First-principles data

r²SCAN+rVV10 with HSE06 band edges run on Cu2BaGeSe4 (P3121, trigonal), neodymium dopant on a copper site, in the growth that favours it most (remark: further charges may be stable) finished: energy of formation for net charge +2 with the electron chemical potential at the VBM = 1.20 eV, energy of formation for net charge +1 with the electron chemical potential at the VBM = 2.10 eV, energy of formation for net charge 0 with the electron chemical potential at the VBM = 2.95 eV, energy of formation for net charge -1 with the electron chemical potential at the VBM = 4.78 eV, energy of formation for net charge -2 with the electron chemical potential at the VBM = 6.01 eV
r²SCAN + SOC run on CoFe10VY (#44) finished: magnetic anisotropy constant K = 0.52 MJ/m³, E_MAE = 0.046 meV per magnetic atom, μ₀H_a = 0.79 T, magnetic hardness parameter κ = 0.49, BH_max limit = 537 kJ/m³, net spin magnetization = 1.64 T
PET-OMat-S (machine-learned potential) run on Zn2HgCdTe4 (#160), Mg_Zn center (site 2 of 2), substituted fraction x = 1/8 finished: substitution energy = -0.83 eV
r²SCAN run on Hf3Ta2InGaSi (P21/m) finished: atomic volume = 18.8 Å3/atom
r²SCAN+rVV10 run on C7H4FeN2O6 (Pna21) finished: atomic volume = 10.9 Å3/atom
r²SCAN run on TiPtZn (P-62m) finished: absolute value of eQV_zz/h at the zinc nucleus = 13.1 MHz, highest NQR transition frequency for Zn = 3.84 MHz
r²SCAN+rVV10 with HSE06 band edges run on Sb2S3 (P-1), Al on Sb's site, site 2i at 0.42 0.7 0.66 (remark: further charges may be stable) finished: unpaired electron count at charge 0 = 0.00, unpaired electron count at charge -1 = 1, unpaired electron count at charge -2 = 0.00
r²SCAN+rVV10 run on As2TeSe2 (#12), (40-1) slab finished: surface energy σ = 0.28 J/m2
HSE06 run on Co2TeO3F2 (#62) finished: max abs(m) in Co atomic spheres = 2.63 μB
r²SCAN run on BaAuGe2 (Cmcm) finished: mean interband ε″ (800–2500 nm) = 13
r²SCAN run on UKS3 (#140) finished: largest local moment = 1.22 μB, net magnetization = 0.00 T, energetic preference for ferromagnetism over the lowest-lying alternative ordering = -23 meV per magnetic atom
r²SCAN run on PbCdEu (#186), dilute limit of Sn doping (remark: it replaces Pb; with a chemical potential of -0.78 eV for the replaced atom) finished: impurity solution energy relative to its pure element = -1.00 eV